{"formula": "BaTb2ZnO5", "sg": "Pnma", "xc": "HSE06", "remark": "4f levels left out", "theoretical least direct gap [eV]": 4.63}
{"formula": "Co5Ir3", "sg": "Cmmm", "xc": "r2SCAN+SOC", "magnetic anisotropy constant [MJ/m³]": 18.4, "magnetic anisotropy energy [meV per magnetic atom]": 2.3, "magnetic anisotropy field [T]": 31, "magnetic hardness parameter": 3.27, "bound on the energy product [kJ/m³]": 430, "spin magnetisation [T]": 1.47}